Simulation summary

formula & system & functional & remark & formation energy (charge +1) [eV] & formation energy (charge 0) [eV] & formation energy (charge -1) [eV] & formation energy (charge -2) [eV] & formation energy (charge -3) [eV] \\
\hline
non-crystalline HfO$_2$ & N$_\text{i}$ defect, mean over sites, Fermi level at the valence band's top, against N2 molecules & r2SCAN meta-GGA & the same calculation in HSE06 failed its lab check; a learned potential made the glass & 1.79 & 3.47 & 5.13 & 7.65 & 9.50 \\